| crystal | space group | theory | remark | result |
|---|---|---|---|---|
| NaSnP | P6₃mc | HSE06+D3 | - | total spin moment 0.00 μB/formula unit |
| Mg₂V₂IBr₇ | Cm | HSE06+D3(BJ) | not the ground state | magnetic moment 6.0 μB per formula unit |
| CuCo₃ | P6̄m2 | DFT (PBEsol) | another spin order may be lower | total spin moment per formula unit 4.85 μB |
| FeIr2Sn7 | Fmm2 | DFT (PBE) | - | net magnetic moment 0.00 μB/formula unit |
| YVSi₂S₂ | P4mm | r2SCAN meta-GGA | another spin order may be lower | net magnetic moment 1.08 μB/formula unit |
| Sc₄MgIn₃ | I4/mmm | r²SCAN+rVV10 | - | total spin moment 0.00 μB per formula unit |
| Mo₆FeRh₃N₂ | P2₁ | r2SCAN meta-GGA | - | total magnetic moment 3.90 μB/formula unit |
| TiMoS2Te2 | P-6m2 | r²SCAN+rVV10+SOC | - | total spin moment 0.06 μB per formula unit |
| NaTa₁₁B₄Bi₂ | I4̄m2 | r2SCAN meta-GGA | - | total magnetic moment per formula unit 0.00 μB |
| Sm₂CuS | Cmcm | r2SCAN meta-GGA | 4f moments left out | net moment 0.00 μB/formula unit |
| Tl4Cu2Fe4O9 | P-1 | r²SCAN+rVV10 | - | magnetic moment 0.00 μB/formula unit |
| Sc2InTe4 | Cmcm | r²SCAN+rVV10 | - | net magnetic moment 0.00 μB/formula unit |
| Mo₂Ni₆P₃ | Pmmn | r2SCAN meta-GGA | - | magnetic moment per formula unit 0.00 μB |
| CsIn2I6 | F222 | DFT (PBE) | - | magnetic moment per formula unit 0.00 μB |
| CaCoO2 | Cmmm | HSE06 hybrid DFT | another spin order may be lower | total spin moment 3.0 μB per formula unit |
| Ti4In3B2 | Pm | r2SCAN meta-GGA | - | magnetic moment 0.00 μB per formula unit |